Task: estimate the r²SCAN result for HfTi2S in Cmcm.
Answer: elastic constant (C11) 259 GPa, elastic constant (C12) 83.0 GPa, elastic constant (C13) 112 GPa, elastic constant (C22) 280 GPa, elastic constant (C23) 94.9 GPa and elastic constant (C33) 233 GPa